DFT results

We ran r²SCAN on Pt7Al3 (space group C2/m) and found that its energy above the convex hull is 23 meV atom⁻¹, its E_coh is 5.87 eV per atom, its N(EF) is 0.37 per eV per atom, its Sommerfeld constant without mass enhancement is 8.8 mJ/(mol K²), its density is 16.34 g/cm^3 and its SOC-corrected formation energy is -0.779 eV per atom.